Formula; Symmetry; Method; Result
Hf4MoPd; P4/mmm; MACE-MPA-0 (machine-learned potential); unit cell volume (6 atoms) 118.0 Å³
VNi5; C2/m; SevenNet-l3i5 (machine-learned potential); "volume of the conventional unit cell 131.1 Å³; number of formula units Z 2"
Ag2S3; Immm; r²SCAN; "unit cell volume 193.7 Å³; number of formula units Z 2; volume per atom 19.37 Å³"
Ta6V2Pd; Immm; BEEF-vdW; "cell volume V 305.7 Å³; number of formula units Z 2"
Fe4Ga3Ge; P4/mmm; PBEsol; "unit-cell volume (8 atoms) 92.58 Å³; volume per atom 11.57 Å³"
SrLuRuH5; Imm2; r²SCAN; "volume of the conventional unit cell (Z = 2) 187.8 Å³; volume per atom 11.74 Å³"
Nowotny–Juza LiZnN; -; MACE-MPA-0 (machine-learned potential); "unit-cell volume (Z = 4) 118.1 Å³; volume per atom 9.842 Å³"
BaCuSn2; Cmcm; r²SCAN; "unit-cell volume 439.2 Å³; number of formula units Z 4"
Cs2LaUSe4; P2/m; r2SCAN+rVV10; "volume of the conventional unit cell 279.5 Å³; number of formula units Z 1; volume per atom 34.94 Å³"
ordered Mg0.25Hg0.25Zn0.5Se; I-42m; r²SCAN; cell volume (16 atoms) 402.4 Å³
rocksalt KCl; -; PBE; "unit cell volume (Z = 4) 257.1 Å³; volume per atom 32.14 Å³"
Al2SnTe; I-42d; r²SCAN; "conventional cell volume 485.6 Å³; number of atoms in the cell 16"